DFT results

C15H14N2O3 [Cc]
functional: r2SCAN+rVV10
⟨q_Bader⟩(C): 0.21 e
⟨q_Bader⟩(H): 0.10 e
⟨q_Bader⟩(O): -1.18 e
⟨q_Bader⟩(N): -0.53 e

ordered Mg0.75Cd0.25Se [No. 215]
functional: r2SCAN+rVV10
⟨q_Bader⟩(Mg): 1.65 e
⟨q_Bader⟩(Cd): 0.81 e
⟨q_Bader⟩(Se): -1.44 e

Sb3AsSe6 [P21/m]
functional: r2SCAN+rVV10
⟨q_Bader⟩(Sb): 1.00 e
⟨q_Bader⟩(As): 0.58 e
⟨q_Bader⟩(Se): -0.60 e

C10H9NO5S [P-1]
functional: r2SCAN+rVV10
⟨q_Bader⟩(C): 0.37 e
⟨q_Bader⟩(H): 0.10 e
⟨q_Bader⟩(O): -1.26 e
⟨q_Bader⟩(N): -1.42 e
⟨q_Bader⟩(S): 3.11 e

RaY2PdO5 [P4/mbm]
functional: r²SCAN
⟨q_Bader⟩(Ra): 1.56 e
⟨q_Bader⟩(Y): 2.20 e
⟨q_Bader⟩(Pd): 0.73 e
⟨q_Bader⟩(O): -1.34 e

SrPd9Pt3 [No. 12]
functional: r²SCAN
⟨q_Bader⟩(Sr): 1.46 e
⟨q_Bader⟩(Pd): -0.05 e
⟨q_Bader⟩(Pt): -0.32 e

C12H32CuLi2O18 [No. 1]
functional: r2SCAN+rVV10
⟨q_Bader⟩(Li): 0.90 e
⟨q_Bader⟩(Cu): 1.18 e
⟨q_Bader⟩(H): 0.37 e
⟨q_Bader⟩(C): 0.58 e
⟨q_Bader⟩(O): -1.22 e

Ba6RhO2 [C2/m]
functional: r2SCAN+rVV10
⟨q_Bader⟩(Ba): 0.80 e
⟨q_Bader⟩(Rh): -1.88 e
⟨q_Bader⟩(O): -1.47 e

BiFePaO6 [Cmm2]
functional: r2SCAN+U
⟨q_Bader⟩(Bi): 2.31 e
⟨q_Bader⟩(Fe): 1.96 e
⟨q_Bader⟩(Pa): 2.99 e
⟨q_Bader⟩(O): -1.21 e

SrGa2Te4 [No. 97]
functional: r2SCAN+rVV10
⟨q_Bader⟩(Sr): 1.52 e
⟨q_Bader⟩(Ga): 0.70 e
⟨q_Bader⟩(Te): -0.73 e

CaAgAl4 [No. 63]
functional: r²SCAN
⟨q_Bader⟩(Ca): 1.31 e
⟨q_Bader⟩(Ag): -2.50 e
⟨q_Bader⟩(Al): 0.30 e

RbNa2MnI6 [No. 1]
functional: r2SCAN+U+rVV10
⟨q_Bader⟩(Rb): 0.84 e
⟨q_Bader⟩(Na): 0.87 e
⟨q_Bader⟩(Mn): 1.19 e
⟨q_Bader⟩(I): -0.63 e

Ca3CoGa3 [No. 12]
functional: r²SCAN
⟨q_Bader⟩(Ca): 1.33 e
⟨q_Bader⟩(Co): -0.62 e
⟨q_Bader⟩(Ga): -1.13 e

Li6AuSn [R-3m]
functional: r²SCAN
⟨q_Bader⟩(Li): 0.85 e
⟨q_Bader⟩(Au): -2.30 e
⟨q_Bader⟩(Sn): -2.79 e

Na3Mn3GeO8 [No. 12]
functional: r2SCAN+U
⟨q_Bader⟩(Na): 0.87 e
⟨q_Bader⟩(Mn): 1.79 e
⟨q_Bader⟩(Ge): 2.45 e
⟨q_Bader⟩(O): -1.31 e

YNi4Au8 [No. 139]
functional: r²SCAN
⟨q_Bader⟩(Y): 1.96 e
⟨q_Bader⟩(Ni): 0.24 e
⟨q_Bader⟩(Au): -0.37 e